Calculated properties

r²SCAN predicts that orthorhombic ordered W0.25Mo0.75B (space group Amm2) has an E_above_hull of 12 meV atom⁻¹, an E_coh of 6.68 eV/atom, a N(EF) of 0.42 per eV per atom, an unenhanced Sommerfeld coefficient γ of 1.96 mJ/(mol K²), a theoretical density of 10.37 g/cm3 and a formation energy per atom including spin-orbit coupling of -0.473 eV/atom.
r²SCAN+rVV10 gives Y3Te2 (space group R-3m) an E_above_hull of 74 meV atom⁻¹, an E_coh of 4.81 eV/atom, a N(EF) of 0.58 per eV per atom, an unenhanced Sommerfeld coefficient γ of 6.80 mJ/(mol K²), a theoretical density of 5.64 g/cm3 and a formation energy per atom including spin-orbit coupling of -1.200 eV/atom.
r²SCAN gives Y3Au4In2 (space group Amm2) an E_above_hull of 17 meV atom⁻¹, an E_coh of 4.30 eV/atom, a N(EF) of 0.59 per eV per atom, an unenhanced Sommerfeld coefficient γ of 12.60 mJ/(mol K²), a theoretical density of 10.62 g/cm3 and a formation energy per atom including spin-orbit coupling of -0.896 eV/atom.
r²SCAN gives orthorhombic Hf3NbRu4 (space group Pmmm) an E_above_hull of 28 meV atom⁻¹, an E_coh of 7.04 eV/atom, a N(EF) of 0.47 per eV per atom, an unenhanced Sommerfeld coefficient γ of 8.80 mJ/(mol K²), a theoretical density of 12.95 g/cm3 and a formation energy per atom including spin-orbit coupling of -0.706 eV/atom.
r²SCAN gives rhombohedral Ta4Nb3 (space group R-3m) an E_above_hull of 11 meV atom⁻¹, an E_coh of 7.30 eV/atom, a N(EF) of 1.24 per eV per atom, an unenhanced Sommerfeld coefficient γ of 20.51 mJ/(mol K²), a theoretical density of 13.17 g/cm3 and a formation energy per atom including spin-orbit coupling of 0.002 eV/atom.
r²SCAN predicts that rhombohedral Sr2Pd3Ag (space group R-3m) has an E_above_hull of 1 meV atom⁻¹, an E_coh of 3.69 eV/atom, a N(EF) of 0.38 per eV per atom, an unenhanced Sommerfeld coefficient γ of 5.34 mJ/(mol K²) and a theoretical density of 7.95 g/cm3.
r²SCAN predicts that hexagonal Co3SnGe2 (space group P6/mmm) has an E_above_hull of 7 meV atom⁻¹, an E_coh of 4.26 eV/atom, a N(EF) of 0.32 per eV per atom, an unenhanced Sommerfeld coefficient γ of 4.50 mJ/(mol K²), a theoretical density of 8.53 g/cm3 and a formation energy per atom including spin-orbit coupling of -0.062 eV/atom.
r²SCAN gives AgInGa2 (space group P21/m) an E_above_hull of 106 meV atom⁻¹, an E_coh of 2.66 eV/atom, a N(EF) of 0.35 per eV per atom, an unenhanced Sommerfeld coefficient γ of 3.28 mJ/(mol K²) and a theoretical density of 7.39 g/cm3.
r²SCAN predicts that cubic HfZrMoCu (space group F-43m) has an E_above_hull of 82 meV atom⁻¹, an E_coh of 5.47 eV/atom, a N(EF) of 0.66 per eV per atom, an unenhanced Sommerfeld coefficient γ of 6.24 mJ/(mol K²), a theoretical density of 10.09 g/cm3 and a formation energy per atom including spin-orbit coupling of -0.076 eV/atom.
r²SCAN gives monoclinic ScGa6Al2 (space group P2_1/c) an E_above_hull of 100 meV atom⁻¹, an E_coh of 3.27 eV/atom, a N(EF) of 0.31 per eV per atom, an unenhanced Sommerfeld coefficient γ of 6.66 mJ/(mol K²) and a theoretical density of 5.37 g/cm3.
r²SCAN gives orthorhombic Ba2Ga3Ge (space group Fmmm) an E_above_hull of 0.0 meV atom⁻¹, an E_coh of 3.38 eV/atom, a N(EF) of 0.33 per eV per atom, an unenhanced Sommerfeld coefficient γ of 4.62 mJ/(mol K²) and a theoretical density of 5.44 g/cm3.
r²SCAN predicts that orthorhombic Er5Ni3Al3Ge4 (space group Pmmn) has an E_above_hull of 10 meV atom⁻¹, a N(EF) of 0.21 per eV per atom, an unenhanced Sommerfeld coefficient γ of 7.2 mJ/(mol K²) and a theoretical density of 8.53 g/cm3.